{"compound": "BaO8V3", "space_group": "C2/m", "method": "DFT-r2SCAN", "remark": "another spin order may be lower", "total magnetic moment [μB per formula unit]": 1.00}
{"compound": "H7RbY2", "space_group": "P-3m1", "method": "DFT-PBE", "magnetic moment [μB per formula unit]": 0.00}